DFT results

At the r2SCAN with HSE06's shift level, non-crystalline Sn21.6Zn17.6O60.8 (remark: a learned potential made the glass) shows a refractive index n at λ = 633 nm of 2.088.
At the r2SCAN with HSE06's shift level, non-crystalline Zn21.1Ga16.4Sn5.6O56.9 (remark: a learned potential made the glass) shows a refractive index n at λ = 633 nm of 1.982.
At the r2SCAN with HSE06's shift level, amorphous Zn74Al18In8 oxide (remark: a learned potential made the glass) shows a refractive index n at λ = 633 nm of 1.952.
At the r2SCAN with HSE06's shift level, non-crystalline Zn33.1In13.5O53.4 (remark: a learned potential made the glass) shows a refractive index n at λ = 633 nm of 2.185.
According to r2SCAN with HSE06's shift, non-crystalline SiB0.714C1.5N0.357 (mass density 2.914 g cm⁻³) (remark: a learned potential made the glass; this method failed a lab check: refractive index) has a refractive index n at λ = 633 nm of 2.806.
According to r2SCAN with HSE06's shift, amorphous Si67H33 at 2.182 g/cm³ (remark: a learned potential made the glass; this method failed a lab check: refractive index) has a refractive index n at λ = 633 nm of 3.709.
At the r2SCAN with HSE06's shift level, non-crystalline SiN:H (48 at.% Si, 40 at.% N and 12 at.% H, mass density 2.403 g cm⁻³) (remark: a learned potential made the glass; this method failed a lab check: refractive index) shows a refractive index n at λ = 633 nm of 2.469.
At the r2SCAN with HSE06's shift level, non-crystalline In18.2Sn18.2O63.6 (remark: a learned potential made the glass) shows a refractive index n at λ = 633 nm of 2.126.
At the r2SCAN with HSE06's shift level, non-crystalline Sn21.3Zn8.1Mg6.6In2.7O61.3 (remark: a learned potential made the glass) shows a refractive index n at λ = 633 nm of 2.013.
At the r2SCAN with HSE06's shift level, non-crystalline Zn35.1Hf9.9O55 (remark: a learned potential made the glass) shows a refractive index n at λ = 633 nm of 2.031.
According to r2SCAN with HSE06's shift, non-crystalline In20.6Ge8.5Si7.7O63.2 (remark: a learned potential made the glass) has a refractive index n at λ = 633 nm of 1.885.
At the r2SCAN with HSE06's shift level, amorphous Si38H29C21N12 at 2.510 g/cm³ (remark: a learned potential made the glass; this method failed a lab check: refractive index) shows a refractive index n at λ = 633 nm of 2.394.
According to r2SCAN with HSE06's shift, non-crystalline Sn15.8Si10.4Zn5.4In4.3O64.2 (remark: a learned potential made the glass) has a refractive index n at λ = 633 nm of 1.903.